## cubic Ca$_{12}$MgCu$_{6}$ (Im-3, No. 204)
r²SCAN results
L*: 87
color coordinate a*: -4
b* value: 12
chroma C*: 13

## orthorhombic Pd$_{3}$Bi (Pmmn, No. 59)
r²SCAN results
L*: 81
color coordinate a*: 1
b* value: 5
chroma C*: 5

## rhombohedral Ca$_{2}$IrZn$_{3}$ (R-3m, No. 166)
r²SCAN results
L*: 82
color coordinate a*: 1
b* value: 8
chroma C*: 8

## orthorhombic RhPtSn$_{2}$ (Pmc2$_{1}$, No. 26)
r²SCAN results
L*: 78
color coordinate a*: 1
b* value: 3
chroma C*: 3

## In8GaSn2 (Immm)
r²SCAN results
L*: 95
color coordinate a*: 0.00
b* value: 0.00
chroma C*: 0.00

## PdAg4Zn15 (P4/mmm)
r²SCAN results
L*: 90
color coordinate a*: 1
b* value: 1
chroma C*: 2

## orthorhombic V$_{2}$NiGa (Immm, No. 71)
r²SCAN results
L*: 77
color coordinate a*: 0.00
b* value: -1
chroma C*: 1

## tetragonal Sr$_{2}$PtZn$_{3}$Al$_{4}$ (P-4m2, No. 115)
r²SCAN results
L*: 80
color coordinate a*: 3
b* value: 3
chroma C*: 4

## cubic SrLaAg$_{2}$ (Fm-3m, No. 225)
r²SCAN results
L*: 70
color coordinate a*: 15
b* value: -5
chroma C*: 16

## monoclinic Ca$_{2}$Pt$_{2}$Zn (C2/c, No. 15)
r²SCAN results
L*: 74
color coordinate a*: 2
b* value: 3
chroma C*: 3

## monoclinic Zr$_{6}$RuIr$_{5}$ (P2/m, No. 10)
r²SCAN results
L*: 78
color coordinate a*: 1
b* value: 8
chroma C*: 8

## tetragonal AuSi$_{2}$As$_{4}$ (I-42m, No. 121)
r²SCAN results
L*: 72
color coordinate a*: -2
b* value: 6
chroma C*: 7

## orthorhombic SrRhBi$_{3}$ (Pmn2$_{1}$, No. 31)
r2SCAN+rVV10 results
L*: 77
color coordinate a*: 2
b* value: 0.00
chroma C*: 2

## Ca2MgPd2 (C2/c)
r²SCAN results
L*: 82
color coordinate a*: 1
b* value: 17
chroma C*: 17

## trigonal Y$_{3}$SbP$_{2}$ (P-3m1, No. 164)
r²SCAN results
L*: 69
color coordinate a*: -1
b* value: 5
chroma C*: 5

## monoclinic RbPdTe (C2/m, No. 12)
r2SCAN+rVV10 results
L*: 49
color coordinate a*: 18
b* value: -2
chroma C*: 18

## tetragonal Ba$_{2}$IrPd$_{3}$Sb$_{4}$ (P-4m2, No. 115)
r²SCAN results
L*: 70
color coordinate a*: 6
b* value: 7
chroma C*: 9

## tetragonal Fe$_{3}$Rh$_{4}$Ga (P4/mmm, No. 123)
r²SCAN results
L*: 79
color coordinate a*: 1
b* value: -2
chroma C*: 2

## Sr2Pd4AgSn3 (P-4m2)
r²SCAN results
L*: 80
color coordinate a*: 7
b* value: 13
chroma C*: 15

## TiTa2Ru (I4/mmm)
r²SCAN results
L*: 79
color coordinate a*: 1
b* value: -1
chroma C*: 2

## cubic ScRhPdZn (F-43m, No. 216)
r²SCAN results
L*: 77
color coordinate a*: 1
b* value: 7
chroma C*: 7

## Sc3Au2In (P4/mmm)
r²SCAN results
L*: 73
color coordinate a*: 3
b* value: 3
chroma C*: 4

## orthorhombic Zr$_{2}$PdPt$_{5}$ (Pbam, No. 55)
r²SCAN results
L*: 81
color coordinate a*: 1
b* value: -2
chroma C*: 3

## hexagonal Y$_{3}$IrGa$_{5}$ (P-62m, No. 189)
r²SCAN results
L*: 77
color coordinate a*: -2
b* value: 0.00
chroma C*: 2

## monoclinic Y$_{5}$NiS$_{4}$ (C2/m, No. 12)
r²SCAN results
L*: 67
color coordinate a*: 6
b* value: 14
chroma C*: 15

## tetragonal PtGaO$_{4}$ (I4$_{1}$md, No. 109)
r²SCAN results
L*: 46
color coordinate a*: -3
b* value: -11
chroma C*: 11

## cubic TiNbMoMn (F-43m, No. 216)
r²SCAN results
L*: 82
color coordinate a*: 1
b* value: 8
chroma C*: 8

## orthorhombic CaAg$_{6}$In$_{6}$ (Immm, No. 71)
r²SCAN results
L*: 88
color coordinate a*: 0.00
b* value: 2
chroma C*: 2

## monoclinic Na$_{6}$TlSb$_{4}$ (C2/c, No. 15)
r2SCAN+rVV10 results
L*: 70
color coordinate a*: 0.00
b* value: 0.00
chroma C*: 1

## orthorhombic Sc$_{3}$Ni$_{3}$Zn$_{8}$ (Immm, No. 71)
r²SCAN results
L*: 83
color coordinate a*: 0.00
b* value: 8
chroma C*: 8

## Sb2Se (P2/m)
r2SCAN+rVV10 results
L*: 89
color coordinate a*: -1
b* value: -2
chroma C*: 3

## tetragonal Ti$_{4}$Ru$_{5}$In (P4/mmm, No. 123)
r²SCAN results
L*: 81
color coordinate a*: 1
b* value: -2
chroma C*: 3